Compound; Space group; System; Method; Remark; Result
Rb2MoS4; Pnma, no. 62; -; r2SCAN+rVV10; -; "average partial charge on rubidium by Bader partitioning 0.84 e; average partial charge on molybdenum by Bader partitioning 1.62 e; average partial charge on sulfur by Bader partitioning -0.82 e"
(100) Sc4Ir7Ge6 surface; Im-3m, no. 229; top layer half a plane of Sc4Ir2, then Ge; r²SCAN; -; work function φ 3.5 eV
NbCo4Ir; F-43m, no. 216; -; r²SCAN; -; "single-crystal elastic constant C11 358 GPa; single-crystal elastic constant C12 187 GPa; single-crystal elastic constant C44 97.0 GPa"
YTiFe4; F-43m; -; r²SCAN; -; "imaginary part of the interband dielectric function at 3 eV 15; imaginary part of the interband dielectric function at 5 eV 6.6"
V12NiSi3; Pmmm, no. 47; -; r²SCAN; -; near-Fermi-level density of states (DOS, window half-width ≈ 0.4 eV) 1.118 states/eV per atom
Cr2MnAl; P4mm, no. 99; -; HSE; -; computed bandgap energy 0.0 eV
a-Hf-Ta-La-O (cation ratio Hf:Ta:La = 75:20:5); -; -; r2SCAN+rVV10; "a learned potential made the glass; this method failed its lab check; its conductivities tend to be low"; "κ at 300 K in the Allen-Feldman model 0.810 W m-1 K-1; thermal diffusivity (300 K) 0.326 mm²/s"
Mn2RuSi; F-43m, no. 216; -; r²SCAN; -; "surface energy γ of the lowest-energy face in its most stable termination 1.77 J m-2; WF of the most easily formed facet in its most stable termination 4.46 eV"